Simulation summary

BeFe₄WTiSi (I4₁md, tetragonal) by r²SCAN -> total magnetization 0.00 μB per formula unit
TcRb₂I₆ (Fm-3m, cubic) by r2SCAN+rVV10 -> total spin moment 0.00 μB/formula unit
W13Mn3 (Amm2) by r²SCAN -> net moment 6.19 μB/formula unit
Au₃Rb₃Sb₂ (R-3m, rhombohedral) by HSEsol -> total magnetization 0.00 μB per formula unit
Li2SrRh2 (I4/mmm) by r²SCAN -> total magnetic moment 1.08 μB/formula unit
erbium tantalate (ErTaO₄) (I4₁/amd, tetragonal) by r²SCAN (remark: 4f moments left out) -> net magnetic moment 0.00 μB/formula unit
Mn₂SeSO₈ (Amm2, orthorhombic) by r²SCAN (remark: another spin order may be lower) -> total magnetic moment per formula unit 10.00 μB
SnLiN (R-3m, rhombohedral) by r2SCAN+rVV10 -> magnetic moment 0.00 μB/formula unit
Si₄As₂S₁₁ (Amm2, orthorhombic) by r²SCAN -> net magnetic moment 0.00 μB per formula unit
HfNiO₃ (R-3, rhombohedral) by r2SCAN0 (remark: other calculations of this phase find no net moment) -> net moment 2.0 μB/formula unit
TaNaN₂ (R-3m, rhombohedral) by r²SCAN -> net moment per formula unit 0.00 μB
Ba₂Ca₂P₂O₁₁Se (P2₁/c, monoclinic) by r²SCAN -> magnetic moment per formula unit 0.00 μB
UPTe (I4/mmm, tetragonal) by HSE06 (remark: other calculations of this phase find no net moment) -> net magnetic moment 2.04 μB/formula unit
In₃NaO₂F₆ (P-3m1, trigonal) by r²SCAN -> total magnetization per formula unit 0.00 μ_B
LiNbO3-type ScFeO₃ (R3c, rhombohedral) by r2SCAN+U+rVV10 -> total magnetization per formula unit 0.00 μ_B
SnIrCoMn (F-43m, cubic) by r²SCAN -> total magnetization per formula unit 5.1 μ_B